Computed values

formula & symmetry & case & theory & result \\
\hline
Ag1 Al1 S2 & P3m1 & -0.75% [0001] uniaxial strain & PBEsol on HSE06 bands + spin-orbit coupling & electron mobility at 300 K (mean over directions) 62.95 cm²/(V s); electron mobility at 300 K (along the stress) 41.33 cm²/(V s); electron mobility at 300 K (across the stress, on average) 73.77 cm²/(V s); hole mobility at 300 K (mean over directions) 12.59 cm²/(V s); hole mobility at 300 K (along the stress) 11.23 cm²/(V s); hole mobility at 300 K (across the stress, on average) 13.26 cm²/(V s) \\
Li2 O2 Sr1 & Pnma & - & r²SCAN & energy of formation -2.29 eV per atom \\
Ag1 Cd1 O4 V1 & Cmcm & - & r²SCAN & energy of formation -1.66 eV per atom \\
Al9 Ba1 Ni2 & P6/mmm & - & r²SCAN & volume 17.8 Å³ per atom \\